Computed values

Formula  Symmetry  Functional  Result
NdVO4  I41/amd  DFT-r2SCAN  unit cell volume (Z = 4) 349.0 Å³; volume per atom 14.54 Å³
GaAl$_{2}$N$_{3}$  Imm2, no. 44  DFT-PBEsol  unit cell volume 129.5 Å³; number of formula units Z 2